PET-OMAD-S (machine-learned potential) run on CdCu₆In (space group P-6m2) finished: unit cell volume (8 atoms) = 108.1 Å³, volume per atom = 13.51 Å³
r2SCAN run on TiNiAl₂ (space group P3m1) finished: unit cell volume = 57.59 Å³, number of formula units Z = 1, volume per atom = 14.40 Å³
LDA run on Sr₂TiMnO₆ (space group P4/mmm) (remark: not the ground state) finished: unit cell volume = 110.2 Å³, number of formula units Z = 1, volume per atom = 11.02 Å³
r2SCAN+rVV10 run on C₂₄H₂₄N₄O₄Si (space group P-1) finished: unit cell volume = 536.4 Å³, number of formula units Z = 1
r2SCAN run on HgPbSSe (space group P6₃mc) finished: unit cell volume = 257.0 Å³, number of formula units Z = 2
PBEsol run on CsCaBN2 (space group I-4m2) finished: unit cell volume = 240.2 Å³, number of formula units Z = 2, volume per atom = 24.02 Å³
r2SCAN+rVV10 run on ScAsO₃ (space group R-3) finished: unit cell volume (hexagonal axes, 30 atoms) = 432.0 Å³
r2SCAN run on HoTiGe (space group P4/nmm) finished: unit cell volume = 124.2 Å³, number of formula units Z = 2, volume per atom = 20.70 Å³
r2SCAN run on CaNi₂Ga₂ (space group I4/mmm) finished: unit cell volume = 165.5 Å³, number of formula units Z = 2
r2SCAN+rVV10 run on Hg₃GeSe₂F₆ (space group P-3m1) finished: unit cell volume (12 atoms) = 220.8 Å³
r2SCAN run on Sr7Al16SnSi16O64 (space group P-3) finished: unit cell volume (Z = 1) = 1422 Å³
GFN1-xTB (tight binding) run on SnSiGe₂ (space group Fmm2) finished: unit cell volume = 427.1 Å³, number of formula units Z = 4, volume per atom = 26.69 Å³
WC run on SrMgZnAl₂ (space group I-4m2) finished: unit cell volume (10 atoms) = 225.2 Å³
PBEsol run on Li₅V₄N₈ (space group P1) finished: unit cell volume (Z = 1) = 183.4 Å³
PBE run on LiBaB₉O₁₅ (space group R-3c) finished: unit cell volume (hexagonal axes) = 1858 Å³, number of formula units Z = 6
PBE run on PtPdCo₂Ge₄ (space group Pm) finished: unit cell volume (8 atoms) = 119.5 Å³
SevenNet-l3i5 (machine-learned potential) run on Ga₂ScBN₄ (space group Pm) finished: unit cell volume = 87.43 Å³, number of formula units Z = 1
rVV10 run on Nb2Br7Cl (space group Cm) finished: unit cell volume = 568.9 Å³, number of formula units Z = 2
r2SCAN+rVV10 run on Li₃BaCd₂P₃ (space group R3m) finished: unit cell volume (hexagonal axes) = 549.5 Å³, number of formula units Z = 3, volume per atom = 20.35 Å³
GFN1-xTB (tight binding) run on InGa₃N₃Sb (space group P3m1) finished: unit cell volume (Z = 1) = 124.7 Å³, volume per atom = 15.58 Å³
r2SCAN run on Nb₂MoNi (space group P4/mmm) finished: unit cell volume = 62.14 Å³, number of formula units Z = 1
PBEsol run on cubic perovskite caesium lead fluoride finished: unit cell volume (5 atoms) = 113.8 Å³
r2SCAN+rVV10 run on ZrRuF8 (space group P-1) finished: unit cell volume (Z = 8) = 1035 Å³, volume per atom = 12.94 Å³
BLYP run on Al₂B₂P₃Sb (space group R3m) finished: unit cell volume (hexagonal axes) = 458.9 Å³, number of atoms in the cell = 24, volume per atom = 19.12 Å³